r2SCAN meta-GGA predicts that the (0 1 1) face of In1 Nb2 Sn1 V4 (Pmmn) has an E_vac − E_F of 4.43 eV.
r²SCAN+rVV10 gives Mo1 Te4 W1 (P-6m2) a hull distance of 15 meV/atom, a cohesive energy (E_coh) of 4.26 eV per atom, a calculated density of 8.52 g/cm3 and a ΔE_f with SOC of -0.176 eV per atom.
r²SCAN+rVV10 predicts that Cl5 K2 Li1 Mg1 (Cmc2_1) has a hull distance of 20 meV/atom, a cohesive energy (E_coh) of 3.55 eV per atom and a calculated density of 2.19 g/cm3.
r²SCAN+rVV10 predicts that Cd1 Cs6 S4 (P6_3mc) has a hull distance of 0.0 meV/atom, a cohesive energy (E_coh) of 2.94 eV per atom and a calculated density of 4.18 g/cm3.
HSE06 hybrid DFT predicts that Sr1 Te3 (P-42_1m) has a calculated minimum direct band gap of 1.51 eV, a calculated band gap in the presence of spin-orbit coupling of 1.26 eV and a calculated min. direct gap (incl. SOC) of 1.34 eV.
PET-OMat-S (machine-learned potential) gives the neutral Te self-interstitial in As3 La8 Pt1 Te4 (R-3m) (32-atom cell, from the pure elements) a defect formation energy of -1.08 eV.
HSE06 hybrid DFT predicts that Ac2 O3 (C2/m) has a calculated minimum direct band gap of 4.76 eV and a calculated band gap in the presence of spin-orbit coupling of 4.51 eV.
r2SCAN meta-GGA gives V2FeRh5 (Pbam) a cell volume per atom of 13.3 Å3/atom.